Computed values

We ran HSE06 on F_{Te} in CsNaTe in P4/nmm and found that its (+/0) donor level above the valence band is 2.27 eV and its (+/0) donor level below the conduction band is 0.63 eV.
When interstitial H in I-Cu2WS4 in I-42m is calculated with DD-RSH-CAM, the (+/0) donor level above the valence band is 1.35 eV and the (+/0) donor level below the conduction band is 1.45 eV.